Calculations on HfGa3 on GaN(000-1) with r2SCAN yield an areal energy density of the interface of 0.48 J m⁻².
Calculations on the V2AlC/ZnO (0001) contact with r2SCAN yield an areal energy density of the interface of -2.32 J m⁻².
With r2SCAN, we obtain for the YPd3/4H-SiC (0001) contact an areal energy density of the interface of 1.23 J m⁻².
With r2SCAN, we obtain for the Zr3Au/InAlP2 (001) contact an areal energy density of the interface of -0.60 J m⁻².
With r2SCAN, we obtain for the LaGe/Ge (110) contact an areal energy density of the interface of 0.490 J m⁻².
With r2SCAN, we obtain for the NbRh/InGaAs2 (001) contact an areal energy density of the interface of 0.61 J m⁻².
Calculations on the Mo/CdSe (000-1) contact with r2SCAN yield an areal energy density of the interface of 1.11 J m⁻².
Calculations on the Mo3Si/Si (110) contact with r2SCAN yield an areal energy density of the interface of 1.28 J m⁻².
With r2SCAN, we obtain for the TaAl3/InGaAs2 (001) contact an areal energy density of the interface of 1.19 J m⁻².
Calculations on the IrSi/Ge (100) contact with r2SCAN yield an areal energy density of the interface of 1.12 J m⁻².
Calculations on the CaAg/GaSb (100) contact with r2SCAN yield an areal energy density of the interface of -1.37 J m⁻².
With r2SCAN, we obtain for the Ti2Pd/ZnSe (001) contact an areal energy density of the interface of 0.07 J m⁻².
With r2SCAN, we obtain for the Er/AlAs (110) contact an areal energy density of the interface of -2.72 J m⁻².
Calculations on Ta5B6 on AlN(10-10) with r2SCAN yield an areal energy density of the interface of 2.89 J m⁻².
With r2SCAN, we obtain for the ScCo/6H-SiC (000-1) contact an areal energy density of the interface of 1.77 J m⁻².
Calculations on the Sc3CoC4/GaN (10-10) contact with r2SCAN yield an areal energy density of the interface of 0.73 J m⁻².
Calculations on CaPb3 on Si(001) with r2SCAN yield an areal energy density of the interface of 0.68 J m⁻².
Calculations on the VZn3/F-terminated diamond (100) contact with r2SCAN yield an areal energy density of the interface of -2.67 J m⁻².
Calculations on the Pt3Zn/InP (100) contact with r2SCAN yield an areal energy density of the interface of -0.06 J m⁻².
With r2SCAN, we obtain for C49-TiSi2 on Ge(001) an areal energy density of the interface of 0.809 J m⁻².
Calculations on the La3S4/3C-SiC (100) contact with r2SCAN yield an areal energy density of the interface of 2.04 J m⁻².
Calculations on AuZn on InP(001) with r2SCAN yield an areal energy density of the interface of 0.56 J m⁻².
Calculations on MoSi2 on ZnS(001) with r2SCAN yield an areal energy density of the interface of 2.01 J m⁻².
With r2SCAN, we obtain for the V3Si/Si (111) contact, with segregated Al an areal energy density of the interface of 0.71 J m⁻².